Calculated properties

DFT (r2SCAN) gives Bi2 O6 S1 (C2/c) an elastic constant (C11) of 158 GPa, an elastic constant (C12) of 81.0 GPa, an elastic constant (C13) of 73.0 GPa, an elastic constant (C22) of 117 GPa, an elastic constant (C23) of 57.2 GPa and an elastic constant (C33) of 148 GPa.